Within MACE-MPA-0 (machine-learned potential), the titanium tantalum oxide Ti3TaO (space group Pm-3m) (remark: without LO-TO splitting) is found to have a top zone-centre optical mode of 366 cm⁻¹.
BiVSbO6 (space group C2/c) was studied in r2SCAN+U (remark: without LO-TO splitting), where its top zone-centre optical mode equals 702 cm⁻¹.